Formula; Space group; System; Theory; Remark; Result
Ca₂NiO₆Te; P2₁/c, monoclinic; -; r2SCAN+U; -; "Ni 3d orbital occupancy per atom 8.2; band center ε_3d − E_VBM of occupied Ni states -2.52 eV; Te 5s orbital occupancy per atom 0.7; band center ε_5s − E_VBM of occupied Te states -9.32 eV; Te 5p orbital occupancy per atom 1.2; band center ε_5p − E_VBM of occupied Te states -5.40 eV"
Cl₆CsNa₂Tl; R3, rhombohedral; -; r2SCAN; -; r2SCAN band gap before spin-orbit correction 2.62 eV
ordered Ba₁.₅Sr₀.₅ZnWO₆; R3m, rhombohedral; barium on the strontium site, at the chemical potential limit most favorable to the defect; r2SCAN with HSE06 band edges; further charges may be stable; formation energy (charge 0, Fermi level at VBM) 0.04 eV
ordered Cs₁.₅Rb₀.₅CrO₄; P3̄m1, trigonal; -; r2SCAN; -; "electron density-of-states effective mass 7.9 m₀; conduction band effective density of states N_c at 300 K 5.6e+20 cm^-3; energy distance from the lowest conduction band to the next 0.04 eV; hole effective mass 10 m₀; density-of-states mass m_d* for holes 13 m₀; valence band effective density of states N_v at 300 K 1.2e+21 cm^-3"